{"formula": "Co2Mn3", "sg": "C2/m", "xc": "MACE-MPA-0 (machine-learned potential)", "remark": "not the ground state", "VRH shear modulus G [GPa]": 94.83, "Hill Young's modulus EH [GPa]": 226.3, "Poisson's ratio (Hill)": 0.193, "vL (polycrystal) [km/s]": 5.369, "transverse acoustic velocity vT in polycrystalline form [km/s]": 3.310, "elastic Debye temperature θD [K]": 491.1}
{"formula": "K2NaO9Ta3", "sg": "P-3m1", "xc": "GGA-PBEsol", "VRH shear modulus G [GPa]": 124.1, "Hill Young's modulus EH [GPa]": 309.5, "c11 [GPa]": 361.5, "c12 [GPa]": 109.3, "c13 [GPa]": 141.7}
{"formula": "AlNbTi", "sg": "Imma", "xc": "PET-OMat-S (machine-learned potential)", "VRH shear modulus G [GPa]": 62.52, "Hill Young's modulus EH [GPa]": 161.9, "Poisson's ratio (Hill)": 0.295, "vL (polycrystal) [km/s]": 6.280, "transverse acoustic velocity vT in polycrystalline form [km/s]": 3.389, "elastic Debye temperature θD [K]": 437.5}
{"formula": "YRhIn2", "sg": "Cmcm", "xc": "r²SCAN", "VRH shear modulus G [GPa]": 32.04, "Hill Young's modulus EH [GPa]": 86.53, "Poisson's ratio (Hill)": 0.350, "vL (polycrystal) [km/s]": 4.149, "transverse acoustic velocity vT in polycrystalline form [km/s]": 1.991, "elastic Debye temperature θD [K]": 239.1}
{"formula": "CoMnNi3", "sg": "Cm", "xc": "MEAM (force field)", "VRH shear modulus G [GPa]": 76.02, "Hill Young's modulus EH [GPa]": 200.6, "maximum zone-centre vibrational frequency of the computational cell [cm-1]": 289.2, "energy relative to the composition-weighted average of MnNi4 and MnCo4 in their I4/m forms [meV atom⁻¹]": -3.249, "Poisson's ratio (Hill)": 0.320, "vL (polycrystal) [km/s]": 5.781}
{"formula": "BiNiO3", "sg": "R3c", "xc": "PET-OMAD-S (machine-learned potential)", "VRH shear modulus G [GPa]": 49.25, "Hill Young's modulus EH [GPa]": 132.3, "c11 [GPa]": 239.7, "c12 [GPa]": 147.6, "c13 [GPa]": 90.33, "c33 [GPa]": 172.2}
{"formula": "Ag3K2RbSb2", "sg": "R-3m", "xc": "GGA-PBEsol", "VRH shear modulus G [GPa]": 11.95, "Hill Young's modulus EH [GPa]": 30.34, "c11 [GPa]": 38.77, "c12 [GPa]": 12.96, "c13 [GPa]": 13.80, "c33 [GPa]": 38.87}
{"formula": "AsRbSr", "sg": "P4/nmm", "xc": "PET-OMat-S (machine-learned potential)", "VRH shear modulus G [GPa]": 7.43, "Hill Young's modulus EH [GPa]": 19.46, "c11 [GPa]": 33.41, "c12 [GPa]": 4.31, "c13 [GPa]": 11.61, "c33 [GPa]": 31.60}
{"formula": "Ag2MgSe2SnTe2", "sg": "C2", "xc": "GGA-PBEsol", "VRH shear modulus G [GPa]": 12.46, "Hill Young's modulus EH [GPa]": 34.31, "Poisson's ratio (Hill)": 0.377, "vL (polycrystal) [km/s]": 3.413, "transverse acoustic velocity vT in polycrystalline form [km/s]": 1.517, "elastic Debye temperature θD [K]": 164.8}
{"formula": "S5Se3", "sg": "P1", "xc": "rev-vdW-DF2", "VRH shear modulus G [GPa]": 8.91, "Hill Young's modulus EH [GPa]": 22.21, "maximum zone-centre vibrational frequency of the computational cell [cm-1]": 505.7, "enthalpy of mixing ΔH_mix with respect to pure C2/c selenium and C2/c sulfur [meV atom⁻¹]": 25.07, "Poisson's ratio (Hill)": 0.247}
{"formula": "K2S4ZnZr", "sg": "P2/m", "xc": "PET-MAD-S 1.6 (machine-learned potential)", "VRH shear modulus G [GPa]": 24.37, "Hill Young's modulus EH [GPa]": 63.15, "Poisson's ratio (Hill)": 0.295, "vL (polycrystal) [km/s]": 5.030, "transverse acoustic velocity vT in polycrystalline form [km/s]": 2.710, "elastic Debye temperature θD [K]": 318.1}
{"formula": "Co3Cr", "sg": "Pm-3m", "xc": "MEAM (force field)", "VRH shear modulus G [GPa]": 76.20, "Hill Young's modulus EH [GPa]": 203.3, "c11 [GPa]": 284.3, "c12 [GPa]": 163.8, "c44 [GPa]": 89.17, "Poisson's ratio (Hill)": 0.334}
{"formula": "In4GeSb2Te", "sg": "I-42m", "xc": "GGA-PBEsol", "VRH shear modulus G [GPa]": 19.79, "Hill Young's modulus EH [GPa]": 51.33, "c11 [GPa]": 59.19, "c12 [GPa]": 33.80, "c13 [GPa]": 33.18, "c33 [GPa]": 60.45}
{"formula": "Ca3O6W", "sg": "C2/m", "xc": "PET-MAD-S 1.6+D3(BJ) (machine-learned potential)", "VRH shear modulus G [GPa]": 56.11, "Hill Young's modulus EH [GPa]": 147.5, "Poisson's ratio (Hill)": 0.315, "vL (polycrystal) [km/s]": 6.353, "transverse acoustic velocity vT in polycrystalline form [km/s]": 3.304, "elastic Debye temperature θD [K]": 469.1}
{"formula": "B2O6SiSr", "sg": "R-3", "xc": "MACE-MPA-0 (machine-learned potential)", "VRH shear modulus G [GPa]": 67.89, "Hill Young's modulus EH [GPa]": 174.0, "c11 [GPa]": 329.8, "c12 [GPa]": 73.78, "c13 [GPa]": 83.32, "c33 [GPa]": 142.9}
{"formula": "Mg4SeTe4Zn", "sg": "I-4m2", "case": "on the lattice of Cd4ZnSeTe4", "xc": "GGA-PBEsol", "VRH shear modulus G [GPa]": 14.33, "Hill Young's modulus EH [GPa]": 37.96, "c11 [GPa]": 59.66, "c12 [GPa]": 18.46, "c13 [GPa]": 29.86}
{"formula": "GeSiZr2", "sg": "Pmc21", "case": "1 + 1 superlattice", "xc": "PET-MAD-S 1.6 (machine-learned potential)", "VRH shear modulus G [GPa]": 76.37, "Hill Young's modulus EH [GPa]": 189.5, "maximum zone-centre vibrational frequency of the computational cell [cm-1]": 332.8, "Poisson's ratio (Hill)": 0.240, "vL (polycrystal) [km/s]": 5.891, "transverse acoustic velocity vT in polycrystalline form [km/s]": 3.444}
{"formula": "AsIn4PSb2", "sg": "I-42m", "xc": "PET-OMat-S (machine-learned potential)", "VRH shear modulus G [GPa]": 22.29, "Hill Young's modulus EH [GPa]": 57.16, "maximum zone-centre vibrational frequency of the computational cell [cm-1]": 265.0, "relative energy E_rel (reference: P-4m2 ordering) [meV atom⁻¹]": -4.143, "Poisson's ratio (Hill)": 0.282, "Vickers hardness HV from an empirical formula [GPa]": 3.366}
{"formula": "Al5As3PSb", "sg": "Imm2", "xc": "r²SCAN", "VRH shear modulus G [GPa]": 42.92, "Hill Young's modulus EH [GPa]": 107.8, "Poisson's ratio (Hill)": 0.256, "Vickers hardness HV from an empirical formula [GPa]": 6.481, "vL (polycrystal) [km/s]": 6.020}
{"formula": "Ba2Mg2OP2", "sg": "P63/mmc", "xc": "PET-OMat-S (machine-learned potential)", "VRH shear modulus G [GPa]": 28.43, "Hill Young's modulus EH [GPa]": 72.35, "c11 [GPa]": 90.61, "c12 [GPa]": 52.09, "c13 [GPa]": 27.38, "c33 [GPa]": 86.00}
{"formula": "CLiTl", "sg": "F-43m", "xc": "WC", "VRH shear modulus G [GPa]": 57.84, "Hill Young's modulus EH [GPa]": 140.6, "c11 [GPa]": 188.4, "c12 [GPa]": 29.14, "c44 [GPa]": 46.60, "Poisson's ratio (Hill)": 0.215}
{"formula": "Ag2HgSiTe4", "sg": "I-42m", "xc": "PET-OMat-S (machine-learned potential)", "VRH shear modulus G [GPa]": 13.67, "Hill Young's modulus EH [GPa]": 36.63, "c11 [GPa]": 49.78, "c12 [GPa]": 32.09, "c13 [GPa]": 32.24, "c33 [GPa]": 48.98}
{"formula": "ScPt2In", "sg": "Cmcm", "xc": "SevenNet-0 (machine-learned potential)", "VRH shear modulus G [GPa]": 28.90, "Hill Young's modulus EH [GPa]": 81.38, "Poisson's ratio (Hill)": 0.408, "vL (polycrystal) [km/s]": 3.791, "transverse acoustic velocity vT in polycrystalline form [km/s]": 1.493, "elastic Debye temperature θD [K]": 193.6}
{"formula": "Ru3AlNi2", "sg": "P3m1", "xc": "PET-OMat-S (machine-learned potential)", "VRH shear modulus G [GPa]": 112.6, "Hill Young's modulus EH [GPa]": 289.5, "c11 [GPa]": 375.3, "c12 [GPa]": 140.7, "c13 [GPa]": 145.1, "c33 [GPa]": 418.7}
{"formula": "Pd2Tl3", "sg": "P-3m1", "xc": "MACE-MPA-0 (machine-learned potential)", "VRH shear modulus G [GPa]": 12.02, "Hill Young's modulus EH [GPa]": 33.58, "c11 [GPa]": 65.97, "c12 [GPa]": 45.68, "c13 [GPa]": 41.78, "c33 [GPa]": 104.3}
{"formula": "InLaTe", "sg": "P4/nmm", "xc": "PET-OMat-S (machine-learned potential)", "VRH shear modulus G [GPa]": 19.24, "Hill Young's modulus EH [GPa]": 49.99, "c11 [GPa]": 76.61, "c12 [GPa]": 63.66, "c13 [GPa]": 18.85, "c33 [GPa]": 49.39}
{"formula": "CuSbN2", "sg": "I-42d", "xc": "GGA-PBEsol", "VRH shear modulus G [GPa]": 41.54, "Hill Young's modulus EH [GPa]": 113.7, "c11 [GPa]": 167.5, "c12 [GPa]": 124.0, "c13 [GPa]": 127.8, "c33 [GPa]": 204.7}
{"formula": "HfTeH2", "sg": "R-3m", "xc": "PET-OMAD-S+D3(BJ) (machine-learned potential)", "VRH shear modulus G [GPa]": 22.95, "Hill Young's modulus EH [GPa]": 59.76, "c11 [GPa]": 162.1, "c12 [GPa]": 52.58, "c13 [GPa]": 22.45, "c33 [GPa]": 42.01}
{"formula": "CaPb2SeTe2", "sg": "Immm", "xc": "PET-OMat-S (machine-learned potential)", "VRH shear modulus G [GPa]": 22.23, "Hill Young's modulus EH [GPa]": 56.48, "Poisson's ratio (Hill)": 0.271, "vL (polycrystal) [km/s]": 3.261, "transverse acoustic velocity vT in polycrystalline form [km/s]": 1.829, "elastic Debye temperature θD [K]": 189.2}
{"formula": "AlCoRhNi", "sg": "Pmmm", "xc": "SevenNet-0 (machine-learned potential)", "VRH shear modulus G [GPa]": 54.58, "Hill Young's modulus EH [GPa]": 147.4, "Poisson's ratio (Hill)": 0.350, "vL (polycrystal) [km/s]": 5.327, "transverse acoustic velocity vT in polycrystalline form [km/s]": 2.557, "elastic Debye temperature θD [K]": 370.7}
{"formula": "Al4Fe5Si", "sg": "P4/mmm", "xc": "PET-OMat-S (machine-learned potential)", "VRH shear modulus G [GPa]": 94.29, "Hill Young's modulus EH [GPa]": 240.0, "c11 [GPa]": 252.9, "c12 [GPa]": 144.5, "c13 [GPa]": 134.7, "c33 [GPa]": 250.6}
{"formula": "InLiNiZr", "sg": "P4/nmm", "xc": "MACE-MPA-0 (machine-learned potential)", "VRH shear modulus G [GPa]": 36.68, "Hill Young's modulus EH [GPa]": 94.36, "c11 [GPa]": 134.6, "c12 [GPa]": 22.84, "c13 [GPa]": 56.51, "c33 [GPa]": 124.5}